Computed values

- Rb2NaGdCl6 (space group I4/m): r2SCAN meta-GGA unit cell volume 601.8 Å³, number of atoms in the cell 20, volume per atom 30.09 Å³
- CrNi2Cl6 (space group C2/m): r2SCAN+U+rVV10 unit cell volume 374.4 Å³, number of atoms in the cell 18, volume per atom 20.80 Å³
- Ag6Au (space group R-3m): PET-OMat-S (machine-learned potential) unit cell volume (hexagonal axes) 376.4 Å³, number of formula units Z 3
- Tl2O (space group P6_3/mmc): HSE06+D3 unit cell volume 131.0 Å³, number of formula units Z 2, volume per atom 21.84 Å³
- C20H14S2 (space group P-1): r2SCAN+rVV10 unit cell volume 748.1 Å³, number of atoms in the cell 72
- Lu4Ba3O9 (space group R3): HSE06 hybrid DFT unit cell volume (hexagonal axes) 782.7 Å³, number of formula units Z 3
- Ga2Ge2AsTe (space group P-3m1): r2SCAN+rVV10 unit cell volume 302.0 Å³, number of atoms in the cell 12, volume per atom 25.17 Å³
- AuSbTe2 (space group P3m1): DFT (PBEsol) unit cell volume 135.5 Å³, number of formula units Z 1
- Al2Se4O11 (space group Pc): r2SCAN meta-GGA unit cell volume (34 atoms) 453.6 Å³
- Se10O19 (space group Pmc2_1): r2SCAN+rVV10 unit cell volume 861.9 Å³, number of formula units Z 2
- Mo2Ta3C5 (space group Immm): MACE-MPA-0 (machine-learned potential) unit cell volume (Z = 2) 219.4 Å³
- Zr5H8 (space group I4/m): DFT (PBEsol) unit cell volume (26 atoms) 265.7 Å³
- VCrMgLiO4 (space group P2/m): r2SCAN+U unit cell volume 74.00 Å³, number of atoms in the cell 8
- ZrHfN2 (space group P4/mmm): r2SCAN+rVV10 unit cell volume 46.88 Å³, number of atoms in the cell 4
- C2Ge7Si3 (space group P3m1): HISS unit cell volume 215.2 Å³, number of formula units Z 1
- Sc2C (space group P-3m1): r2SCAN+rVV10 unit cell volume 53.66 Å³, number of atoms in the cell 3
- W2O5 (space group Cmcm): r2SCAN+U unit cell volume 470.4 Å³, number of atoms in the cell 28
- NiAs-type MnTe: r2SCAN meta-GGA unit cell volume (4 atoms) 97.88 Å³
- GaCdZnAgTe4 (space group Pm): HSE12 unit cell volume 252.6 Å³, number of atoms in the cell 8
- Ge3C5 (space group Cm): GFN1-xTB (tight binding) unit cell volume (16 atoms) 215.3 Å³
- AlGa3P3N (space group Pmm2): GFN1-xTB (tight binding) unit cell volume 156.6 Å³, number of formula units Z 1
- GaRbF3 (space group P-1): DFT (PBEsol) unit cell volume (10 atoms) 190.0 Å³
- Pd3Cu2O8 (space group C2/m): r2SCAN+U unit cell volume 283.4 Å³, number of atoms in the cell 26
- fergusonite NbLuO4 (space group C2/c): DFT (PBEsol) unit cell volume (24 atoms) 280.7 Å³
- BiPt2Ca5 (space group I4/mcm): DFT (PBE) unit cell volume (Z = 4) 917.1 Å³
- rutile SnO2 (space group P4_2/mnm): r2SCAN meta-GGA unit cell volume 72.87 Å³, number of atoms in the cell 6
- Cu4Nb7Hf3 (space group P4/mmm): r2SCAN meta-GGA unit cell volume (Z = 1) 237.6 Å³
- MnAgF3 (space group R-3c): r2SCAN meta-GGA unit cell volume (hexagonal axes, Z = 6) 403.8 Å³
- Sn2Ge4TeS5 (space group Pm): MACE-MPA-0 (machine-learned potential) (remark: doubtful: it relaxed to a cell whose proportions differ from the given one's by over 8%) unit cell volume (Z = 1) 310.2 Å³
- InSnAg4 (space group P4/mmm): AM05 unit cell volume 113.0 Å³, number of atoms in the cell 6, volume per atom 18.83 Å³
- Ir4In2EuGe4 (space group I-42m): DFT (PBEsol) unit cell volume (22 atoms) 414.4 Å³, volume per atom 18.84 Å³
- ScPd14Au (space group P4/mmm): r2SCAN meta-GGA unit cell volume (16 atoms) 244.2 Å³